Simulation summary

crystal	space group	theory	excitation energy of the lowest-lying bright excitonic state [eV]	refractive index at 589 nm including excitonic effects
AgCdH6Rh	F-43m	HSE06+BSE	3.634	2.695